DFT results

Formula, Symmetry, Method, Result
6R-Se2Ta, -, r²SCAN+rVV10, "volume of the unit cell (hexagonal axes, 18 atoms) 396.2 Å³"
AgO2Rb5S, No. 123, hybrid DFT (HSE06), volume of the unit cell 289.2 Å³; number of formula units Z 1